{"compound": "Cu2CaSi", "space_group": "R-3m, no. 166", "method": "BEEF-vdW", "volume of the unit cell (hexagonal axes) [Å³]": 220.8, "number of atoms in the cell": 12, "volume per atom [Å³]": 18.40}
{"compound": "HgMg5S4Te2", "space_group": "P3m1, no. 156", "method": "MS0", "unit-cell volume (Z = 1) [Å³]": 319.5}
{"compound": "Zn3Cu2MgO6", "space_group": "P31m, no. 157", "method": "SevenNet-0 (machine-learned potential)", "cell volume V (12 atoms) [Å³]": 146.9}
{"compound": "BiVSiO6", "space_group": "Pc", "method": "r2SCAN+rVV10", "volume of the conventional unit cell (72 atoms) [Å³]": 968.4, "volume per atom [Å³]": 13.45}
{"compound": "Ga2Zn", "space_group": "Fm-3m, no. 225", "method": "r2SCAN", "unit cell volume (Z = 4) [Å³]": 215.2}
{"compound": "BiLiSr", "space_group": "P6_3/mmc, no. 194", "method": "MACE-MPA-0+D3(BJ) (machine-learned potential)", "volume of the unit cell (6 atoms) [Å³]": 166.7}
{"compound": "AgCuB2Se4", "space_group": "I-4, no. 82", "method": "r2SCAN", "cell volume (16 atoms) [Å³]": 289.1}
{"compound": "GaAl3Ba2Se8", "space_group": "Pm, no. 6", "method": "r2SCAN", "unit cell volume (14 atoms) [Å³]": 410.0}
{"compound": "α-sodium disulphide", "method": "r2SCAN+rVV10", "conventional cell volume (12 atoms) [Å³]": 261.1, "volume per atom [Å³]": 21.76}
{"compound": "Sc2V3O8", "space_group": "C2/m", "method": "SevenNet-0 (machine-learned potential)", "cell volume V [Å³]": 297.3, "number of atoms in the cell": 26}
{"compound": "WZrSi4", "space_group": "F222, no. 22", "method": "PBEsol", "cell volume (Z = 4) [Å³]": 351.8, "volume per atom [Å³]": 14.66}
{"compound": "RbAgInF6", "space_group": "C2", "method": "r2SCAN", "volume of the conventional unit cell [Å³]": 346.1, "number of formula units Z": 2}
{"compound": "GaAl3Ru4Mn4Nb4", "space_group": "P-43m, no. 215", "method": "r2SCAN", "unit cell volume [Å³]": 225.2, "number of formula units Z": 1}
{"compound": "GeSi5C2", "space_group": "R3m, no. 160", "method": "r2SCAN+SOC", "unit cell volume (hexagonal axes) [Å³]": 362.2, "number of formula units Z": 3}
{"compound": "NbTaTe8", "space_group": "P422, no. 89", "method": "PET-OMat-S (machine-learned potential)", "conventional cell volume [Å³]": 300.3, "number of formula units Z": 1}
{"compound": "AuGa2", "space_group": "Fm-3m", "method": "PBE", "unit cell volume (Z = 4) [Å³]": 239.4}